Simulation summary

- tetragonal BeHgSi$_2$As$_4$ (space group I-4): HSEsol cell volume per atom 20.8 Å3/atom
- Cu2CdI4 (space group P-42m): HSE06 hybrid DFT cell volume per atom 34.4 Å3/atom
- MgCdTe2 (space group Amm2): r2SCAN+rVV10 cell volume per atom 34.0 Å3/atom
- monoclinic ordered ZnZr$_{0.5}$Ti$_{0.5}$N$_2$ (space group P2/m): r2SCAN meta-GGA cell volume per atom 10.6 Å3/atom
- rhombohedral Sn$_7$SBr$_{12}$ (space group R-3): r2SCAN+rVV10 cell volume per atom 34.0 Å3/atom
- cubic ordered Sr$_{0.5}$Ca$_{0.5}$Sc$_2$O$_4$ (space group F-43m), +1.5% biaxial strain in the (110) plane: rigid-ion Morse (force field) cell volume per atom 14.2 Å3/atom
- triclinic C$_{30}$H$_{28}$N$_2$O$_4$S$_4$ (space group P-1): r2SCAN+rVV10 cell volume per atom 9.8 Å3/atom
- orthorhombic Sr$_4$Y$_2$Cu$_4$Fe$_2$O$_{15}$ (space group Fmmm): r2SCAN+U cell volume per atom 12.2 Å3/atom